crystal	symmetry	case	functional	remark	result
La2Pd4SnP3	P-4m2	119Sn Mössbauer spectrum	r2SCAN meta-GGA	-	isomer shift against CaSnO3 or SnO2 (Sn) 2.13 mm/s; quadrupole splitting (Sn) 1.95 mm/s; field gradient Vzz (Sn) -23.6 ×10²¹ V/m²; field gradient's asymmetry (Sn) 0.00
Ca3CdO4	Pm-3m, cubic	-	HSE06 hybrid DFT	-	computed least direct gap 3.45 eV; computed band gap with spin-orbit coupling 2.61 eV; density 4.54 g/cm³; energy above competing phases 1 meV/atom
Ti2Co2In	Immm, orthorhombic	-	r2SCAN meta-GGA	-	resistivity times mean free path along worst axis 29.9 ×10⁻¹⁶ Ω m²
ZnAl3ON3	P3m1, trigonal	temperature: 300, grain: 20	Boltzmann equation in PET-MAD, on a structure that the potential relaxed and DFT didn't	-	share of the lattice thermal conductivity that is tunnelling between modes at 300 K by the Boltzmann equation in a learned potential 0.00 %; share of the heat-carrying phonons' scattering that is by four-phonon collisions at 300 K by the Boltzmann equation in a learned potential 4.0 %; free path beyond which half of the heat is carried at 300 K by the Boltzmann equation in a learned potential 111.0 nm; lattice thermal conductivity along a at 300 K by the Boltzmann equation in a learned potential 81.27 W/(m K); lattice thermal conductivity along b at 300 K by the Boltzmann equation in a learned potential 81.27 W/(m K); lattice thermal conductivity along c at 300 K by the Boltzmann equation in a learned potential 32.14 W/(m K)
lead-tin yellow type I (Pb2SnO4)	P42/mbc, tetragonal	Mössbauer hyperfine parameters of 119Sn	r2SCAN meta-GGA	-	isomer shift against CaSnO3 or SnO2 (Sn) 0.22 mm/s; quadrupole splitting (Sn) -0.60 mm/s; field gradient Vzz (Sn) 7.14 ×10²¹ V/m²; field gradient's asymmetry (Sn) 0.35
Rb4TlI5	Immm, orthorhombic	-	r2SCAN+rVV10	-	energy above hull 7 meV/atom; cohesive energy 2.80 eV/atom; density 4.15 g/cm³; formation energy with spin-orbit coupling -1.477 eV/atom
Y3BiSb2	Immm, orthorhombic	-	r2SCAN+rVV10	-	states at Fermi level with spin-orbit coupling 0.13 per eV per atom
X1-Tm2SiO5	-	temperature: 300 K	r2SCAN meta-GGA	-	median free path (heat carriers) 37 nm; median speed (heat carriers) 2.8 km/s; median lifetime (heat carriers) 11 ps
Cr2MoO6	P42/mnm	-	r2SCAN+U	-	mean phonon frequency (Cr) 306 cm-1; mean phonon frequency (Mo) 252 cm-1; mean phonon frequency (O) 471 cm-1
SrAg2GeSi	Fmm2, orthorhombic	-	DFT-LDA	-	density of states within about 0.4 eV of the Fermi level 0.322 states/eV per atom
magnesite (MgCO3)	R-3c	holes	r2SCAN + SOC	-	Seebeck coefficient at 300 K (doping 1e+18 per cm³) 829 μV/K; Seebeck coefficient at 300 K (doping 1e+19 per cm³) 630 μV/K; Seebeck coefficient at 300 K (doping 1e+20 per cm³) 432 μV/K; Seebeck coefficient at 300 K (doping 1e+21 per cm³) 235 μV/K
Zr7S12	P-1, triclinic	-	r2SCAN meta-GGA	metallic, and in good metals electrons carry most of the heat	bulk over shear modulus 1.55; longitudinal sound speed 5.11 km/s; transverse sound speed 3.01 km/s; mean sound speed 3.33 km/s; Debye temperature 353 K; minimum lattice thermal conductivity 0.79 W/(m K)
AgNiF3	Pnma, orthorhombic	-	r2SCAN+U	-	mean phonon frequency (Ag) 84 cm-1; mean phonon frequency (Ni) 233 cm-1; mean phonon frequency (F) 269 cm-1
Gd4Si2O7S3	I41/amd	-	r2SCAN meta-GGA	-	magnetic moment 0.0 μB per atom
CsMgNiCl6	C2, monoclinic	-	HSE06 hybrid DFT	-	computed least direct gap 1.51 eV
γ-CoV2O6	P-1, triclinic	(010) facet	r2SCAN+U	-	surface energy 0.5 J/m²